Simulation summary

| formula | symmetry | case | theory | median free path (heat carriers) [nm] | median speed (heat carriers) [km/s] | median lifetime (heat carriers) [ps] |
|---|---|---|---|---|---|---|
| ordered AlSb₀.₂₅As₀.₇₅ | P-43m | calculated at 300 K | r2SCAN+rVV10 | 380 | 2.7 | 120 |
| B2 TiCo | Pm-3m | at 300 K | DFT (r2SCAN) | 49 | 2.7 | 18 |
| Ag₂MnGeS₄ | I-4 | calculated at 300 K | DFT (r2SCAN) | 8.8 | 1.4 | 4.9 |
| LaAl(PO₄)₂ | P-3 | calculated at 600 K | DFT (r2SCAN) | 0.95 | 2.7 | 0.36 |
| CdI2-type magnesium diiodide | - | calculated at 300 K | r2SCAN+rVV10 | 17 | 1.6 | 10 |
| Ca2NbMoO6 | P21/c | at 300 K | r2SCAN+U | 38 | 3.7 | 8.1 |
| PtCrSbO6 | P42nm | at 600 K | r2SCAN+U | 47 | 3.6 | 11 |
| wurtzite beryllium telluride | - | calculated at 300 K | DFT (r2SCAN) | 140 | 2.2 | 63 |
| Mg₂SnF₆ | P-31m | calculated at 300 K | DFT (r2SCAN) | 2.2 | 2.4 | 1.2 |
| AuIrS₂ | P6₃/mmc | calculated at 300 K | DFT (r2SCAN) | 140 | 2.4 | 81 |
| MgTa₂S₄ | Imm2 | calculated at 600 K | DFT (r2SCAN) | 30 | 3.1 | 9.9 |
| Zr₃O₃N₂ | Cmcm | calculated at 300 K | DFT (r2SCAN) | 91 | 3.6 | 21 |
| ordered HgGeAs₀.₅P₁.₅ | C2 | calculated at 300 K | DFT (r2SCAN) | 54 | 1.9 | 29 |
| Sr₂Mg(BO₃)₂ | C2/m | calculated at 600 K | DFT (r2SCAN) | 7.2 | 3.1 | 2.0 |
| SmBi₂O₄Cl | P4/mmm | calculated at 300 K | DFT (r2SCAN) | 28 | 2.2 | 14 |
| CuAu-I-type MnPd | - | calculated at 300 K | DFT (r2SCAN) | 14 | 2.2 | 7.1 |
| Cu2Al2Se3S | C2 | at 600 K | DFT (r2SCAN) | 65 | 2.6 | 25 |
| SmPS | Pnma | at 300 K | DFT (r2SCAN) | 37 | 2.6 | 14 |
| Sr₂Ga₂O₅ | Pbca | calculated at 300 K | DFT (r2SCAN) | 42 | 3.1 | 11 |
| Mg₂SiO₄ (dimagnesium silicate) | P-3m1 | calculated at 300 K | DFT (r2SCAN) | 18 | 4.6 | 3.8 |
| Sr₂CuO₂I₂ | I4/mmm | calculated at 300 K | r2SCAN+rVV10 | 22 | 2.1 | 9.8 |
| anatase titania | - | calculated at 300 K | DFT (r2SCAN) | 22 | 4.0 | 4.5 |
| Ho₂CuB₄O₁₀ | P2₁/c | calculated at 600 K | DFT (r2SCAN) | 25 | 3.4 | 7.8 |
| CaYRh₂Zn | Imm2 | calculated at 300 K | DFT (r2SCAN) | 19 | 2.1 | 7.8 |
| MgSb₂O₆ (magnesium antimonate) | P4₂/mnm | calculated at 300 K | DFT (r2SCAN) | 110 | 4.0 | 25 |
| MgMnSiO₄ (magnesium manganese orthosilicate) | Pnma | calculated at 600 K | r2SCAN+U | 8.9 | 3.7 | 2.3 |
| ordered Rb₀.₅Na₀.₅PbAs | P3m1 | calculated at 300 K | r2SCAN+rVV10 | 16 | 1.3 | 11 |
| CaMn₈S₁₆ | P-3m1 | calculated at 600 K | r2SCAN+rVV10 | 15 | 2.9 | 4.5 |
| rock-salt titanium mononitride | Fm-3m | calculated at 600 K | DFT (r2SCAN) | 100 | 4.8 | 20 |
| MgSiS₃ | P2₁/m | calculated at 300 K | r2SCAN+rVV10 | 35 | 3.2 | 8.8 |
| TaRu₇ | P-6m2 | calculated at 300 K | DFT (r2SCAN) | 24 | 2.4 | 12 |
| ordered Ba₁.₅Ca₀.₅Si | Ibam | calculated at 300 K | DFT (r2SCAN) | 8.7 | 1.5 | 6.9 |